Simulation summary

## ordered MnSe<sub>0.5</sub>S<sub>0.5</sub> (space group P-6m2)
r2SCAN results
maximum local moment m<sub>max</sub>: 4.27 μB
net magnetization: 0.00 T
FM stabilisation energy against the most favourable competing order: -199 meV per magnetic atom

## Mo<sub>6</sub>Co<sub>7</sub> mu phase
PBE results
maximum local moment m<sub>max</sub>: 1.16 μB
net magnetization: 0.14 T
unsigned degree of spin polarisation at E<sub>F</sub>: 12 %
FM stabilisation energy against the most favourable competing order: 3 meV per magnetic atom

## yttrium titanium chloride (YTi<sub>6</sub>Cl<sub>16</sub>) (space group P2/m)
r2SCAN+rVV10 results
remark: the magnetic order is undecided
maximum local moment m<sub>max</sub>: 1.39 μB
net magnetization: 0.00 T
unsigned degree of spin polarisation at E<sub>F</sub>: 0.0 %

## U-Ni-Ga compound UNiGa (space group P-62m)
r2SCAN results
maximum local moment m<sub>max</sub>: 1.95 μB
net magnetization: 0.00 T
unsigned degree of spin polarisation at E<sub>F</sub>: 0.0 %
FM stabilisation energy against the most favourable competing order: -6 meV per magnetic atom
experiment: saturation moment per atom 0.433 μB (single crystal, along c)